Calculated properties

tetragonal CaCu2SnS4 (No. 121) by DFT (r2SCAN) => maximum longitudinal piezoelectric coefficient e33* 0.43 C/m², maximum d33 over all directions 11.1 pC/N, largest shear component of the piezoelectric strain tensor 20.8 pC/N, magnitude of dh 0.0 pC/N, maximum longitudinal piezoelectric voltage coefficient g33* 118 mV m/N, largest squared electromechanical coupling coefficient for thickness vibration 2.3 %